Calculated properties

Task: estimate the r2SCAN+rVV10 with HSE06 band edges result for Te_S in ordered CuAlTe₁.₅S₀.₅ (C2, #5) (in the growth limit that most favours this defect).
Answer: formation energy in the 0 charge state with the Fermi level at the valence band maximum -0.05 eV, formation energy in the -1 charge state with the Fermi level at the valence band maximum 2.39 eV and formation energy in the -2 charge state with the Fermi level at the valence band maximum 4.47 eV

Task: estimate the WC result for Pb₂CGe (R3m, #160) (ε_[0001] = +0.75%, uniaxial).
Answer: electronic density of states near the Fermi level (within about 0.2 eV) 0.249 states/eV per atom and mean Fermi speed 5.752 10⁵ m/s